DFT results

Task: estimate the r²SCAN result for monoclinic Ba6PdPtAg2 (P21/c, #14).
Answer: nearest-neighbour Ba–Pt distance 3.10 angstrom, nearest-neighbour Ba–Pd distance 3.14 angstrom and nearest-neighbour Ba–Ag distance 3.44 angstrom

Q: What does r²SCAN give for monoclinic Rb2BeO2 (C2/m, #12)?
A: The nearest-neighbour Be–O distance is 1.50 angstrom and the nearest-neighbour Rb–O distance is 2.72 angstrom.

Q: What does r²SCAN give for tetragonal AgZnGa (I4mm, #107)?
A: The nearest-neighbour Zn–Ga distance is 2.68 angstrom and the nearest-neighbour Ag–Ga distance is 2.69 angstrom.

Q: What does r²SCAN give for tetragonal V2Fe3Al (P4/mmm, #123)?
A: The nearest-neighbour V–Fe distance is 2.42 angstrom and the nearest-neighbour Fe–Al distance is 2.52 angstrom.